crystal & space group & case & functional & result \\
\hline
Sr4Mg2Sb3As & Cm & - & GGA-PBEsol & lowest Γ-point phonon frequency excluding acoustic modes (imaginary reported as negative) 56.22 cm-1 \\
tetragonal ZnIrMo & P4mm & - & GGA-PBEsol & lowest Γ-point phonon frequency excluding acoustic modes (imaginary reported as negative) 80.24 cm-1; phonon-induced electrical resistivity parallel to the basal plane at 300 K 13.39 uOhm cm; c-axis resistivity due to electron-phonon scattering at 300 K 30.18 uOhm cm; dimensionless electron–phonon coupling λ$_{el}$-ph 0.456; electronic MFP λ$_{e}$ (T = 300 K) 9.552 nm \\
rhombohedral In$_{4}$Sr$_{2}$BaO$_{9}$ & R32 & - & GGA-PBEsol & lowest Γ-point phonon frequency excluding acoustic modes (imaginary reported as negative) 34.82 cm-1; average electronic part of the relative permittivity 4.617; mean long-wavelength refractive index 2.149 \\
cubic ZnBa$_{2}$SeO$_{6}$ & Fm$\bar{3}$m & +2.4% biaxial strain in the (001) plane & DFT-LDA & lowest Γ-point phonon frequency excluding acoustic modes (imaginary reported as negative) 95.76 cm-1 \\
rhombohedral barium hexafluorostannate (BaSnF6) & No. 166 & uniaxial strain ε = +2% along [11-20] & GGA-PBEsol & lowest Γ-point phonon frequency excluding acoustic modes (imaginary reported as negative) -35.64 cm-1; average electronic part of the relative permittivity 2.421; mean long-wavelength refractive index 1.556 \\
monoclinic RuGe$_{2}$ & C2/m & - & HSE & lowest Γ-point phonon frequency excluding acoustic modes (imaginary reported as negative) 127.8 cm-1 \\
tetragonal ZrLi$_{4}$S$_{4}$ & I$\bar{4}$2m & - & PBEsol+SOC & lowest Γ-point phonon frequency excluding acoustic modes (imaginary reported as negative) 113.2 cm-1 \\
hexagonal SrLiP & P$\bar{6}$m2 & -2.4% biaxial strain in the (11-20) plane & SG4 & lowest Γ-point phonon frequency excluding acoustic modes (imaginary reported as negative) 147.1 cm-1 \\